Simulation summary

| Crystal | Symmetry | Functional | Result |
|---|---|---|---|
| K2Sr(SO4)2 | R-3m | HSE06 | theoretical min. direct gap 7.92 eV; theoretical E_gap with SO coupling 7.92 eV |
| C16H16CuN2S4 | P21/c | r2SCAN+rVV10 | conduction-band effective mass 16.00 mₑ |
| O9 P2 Sr1 V2 | Pnma | r2SCAN+U | isochoric specific heat capacity (298 K) 0.593 J/g·K |
| Cr1 Ge1 Rh1 Ru1 | F-43m | r²SCAN | shortest Cr–Rh bond length 2.60 angstrom; shortest Cr–Ru bond length 2.60 angstrom; shortest Ru–Ge bond length 2.60 angstrom |